Computed values

- BaLuCuSe2S (space group Cmcm): r²SCAN average Bader charge of Ba 1.47 e, average Bader charge of Lu 1.93 e, average Bader charge of Cu 0.37 e, average Bader charge of Se -1.24 e, average Bader charge of S -1.28 e
- Y2NiCd (space group P21/m): r²SCAN atomic volume 23.3 A^3/atom
- CaGeSiO5 (space group C2/c), Si-on-Ge antisite defect (Si_Ge): r2SCAN with HSE06 band edges emission linewidth at room temperature for electron capture by the +1 charge state 0.79 eV
- AgAu7 (space group Fm-3m): r²SCAN atomic volume 17.5 A^3/atom